DFT results

NbGa3 (I4/mmm); PBEsol (remark: doubtful); ρλ figure of merit for c-axis transport 35.56 10⁻¹⁶ Ω m²
hexagonal close-packed Ti, under 3 GPa pressure; RPBE; ρλ figure of merit for c-axis transport 10.21 10⁻¹⁶ Ω m²
Hf2NbC2N (No. 156), with the lattice vectors of Hf2ZrC2N; r²SCAN; ρλ figure of merit for c-axis transport 31.07 10⁻¹⁶ Ω m²
Lu (P63/mmc), at 8 GPa; PBEsol; ρλ figure of merit for c-axis transport 5.309 10⁻¹⁶ Ω m²
Pt2Al3 (P-3m1), at 5 GPa; r²SCAN; ρλ figure of merit for c-axis transport 28.16 10⁻¹⁶ Ω m²
Pt2Ga3 (No. 164); r²SCAN; ρλ figure of merit for c-axis transport 26.01 10⁻¹⁶ Ω m²
AuCu3-type YIn3, (001) biaxial strain, ε = -1.5%; PBEsol; ρλ figure of merit for c-axis transport 11.96 10⁻¹⁶ Ω m²; strain energy Es 4.780 meV atom⁻¹; mean in-plane normal stress in the tension-positive convention -2.071 GPa
OsO2 (P42/mnm), +3% biaxial strain in the (001) plane, other dimensions held; PBEsol; ρλ figure of merit for c-axis transport 12.69 10⁻¹⁶ Ω m²; strain energy Es 34.73 meV atom⁻¹; mean in-plane normal stress in the tension-positive convention 16.16 GPa